ZnZr8N4 (I4/m), interstitial Zn by r2SCAN => binding energy of one added Zn atom -0.85 eV, voltage for one added Zn atom -0.42 V, volume that one added Zn atom takes up 18.4 Å³, change of the cell's net moment with one Zn atom added 0.00 μB
Mg₆BaGe₂ (P4/mmm), Znᵢ by r2SCAN => binding energy of one added Zn atom -1.18 eV, voltage for one added Zn atom -0.59 V, volume that one added Zn atom takes up 22.7 Å³, change of the cell's net moment with one Zn atom added 0.00 μB